Calculated properties

When Ba3Y2F12 (P4/mbm, no. 127) (at a temperature of 300 K) is calculated with r2SCAN meta-GGA, the force from third-order IFCs as % of that from second-order IFCs at classical thermal displacements is 19, the four-phonon percentage of the total scattering rate of heat-carrying phonons is 11 and the Wigner coherence term as a percentage of total κL is 41.
We ran r2SCAN meta-GGA on Pt2Mg3 (C2/m, no. 12) and found that its calculated bandgap energy is 0.0 eV.
When K2Y2Sb2S9 (Pba2, no. 32) is calculated with r2SCAN meta-GGA, the volume is 25 Å^3/atom.
When Cs2PtF6 (Fm-3m, no. 225) is calculated with r2SCAN meta-GGA, the C11 is 26.9 GPa, the C12 is 12.4 GPa and the C44 is 7.3 GPa.
We ran r2SCAN+rVV10 on InSnSbS (R3m, no. 160) and found that its shear elastic modulus is 16.5 GPa, its Young's modulus is 43.3 GPa, its lateral contraction ratio ν is 0.31, its ρ_calc is 5.33 g cm⁻³, its hydrostatic bulk modulus is 36.1 GPa and its AU is 3.1.
We ran HSE06 hybrid DFT on aluminum-site silicon in AlN (F-43m, no. 216) and found that its trap level Et − Ev (0/+1) is 4.48 eV and its trap depth Ec − Et (0/+1) is 0.08 eV. In experiments on AlN (P63mc), the defect level below the conduction band is 250 meV (for Si, donor, activation energy) and the defect level below the conduction band is 250 meV (for Si, donor).
We ran r2SCAN with spin–orbit coupling on electrons in In4As3P (Pmm2, no. 25) (remark: The undoped crystal's own electrons and holes change the coefficient by 10 μV/K or more up to 10¹⁸ per cm³ at 900 K, and the second set's often at heavier doping and lower temperature too. Those values hang on the gap, and on giving electrons and holes the same relaxation time. r2SCAN usually makes a gap too narrow. HSE06 gives these bands a gap of 0.59 eV) and found that its Seebeck coefficient α for a doping density of 1e+18/cm³ at 900 K is -145 μV K⁻¹ and its Seebeck coefficient α for a doping density of 1e+19/cm³ at 900 K is -102 μV K⁻¹.
When ScZnAl2 (P4/mmm, no. 123) is calculated with r2SCAN meta-GGA, the plasma frequency is 5.6 eV, the rms Fermi velocity is 0.84 ×10⁶ m/s, the ħω_ln is 23 meV, the Allen–Dynes root-mean-square phonon frequency ω2 is 27 meV, the Eliashberg function moment 2∫ω α²F(ω) dω is 140 meV² and the energy below which phonons contribute 50% of the EPC constant λ is 24 meV.
We ran SevenNet-l3i5 (machine-learned potential) on BaCa5O6 (C2/m) (+3% biaxial strain in the (001) plane) and found that its elastic strain energy is 15.65 meV/atom and its avg. in-plane stress (+ = tension) is 5.188 GPa.
We ran r2SCAN with HSE06 band edges on interstitial Ca in Ca3(BO3)2 (R-3c) (remark: further charges may be stable) and found that its 0–0 transition energy for hole capture starting from charge state 0 is 4.86 eV, its Franck–Condon shift for hole capture at charge 0 is 2.32 eV, its average phonon energy for hole capture in charge state 0 is 88 meV, its lower bound on the HR factor for hole capture at charge 0 is 26.4, its classical hole capture barrier (q = 0) is 0.69 eV and its PL band maximum ħω_max for radiative capture of a VBM hole in charge state 0 is 2.54 eV.
We ran DFT (PBEsol) on Ru2NiAl3 (P-3m1, no. 164) (+3% (0001) biaxial strain) and found that its lowest optical phonon frequency at Γ (imaginary shown as negative) is 164.9 cm⁻¹.
We ran r2SCAN meta-GGA on the (0001) surface of Er5Ge3C (P63/mcm) and found that its electron work function is 2.7 eV.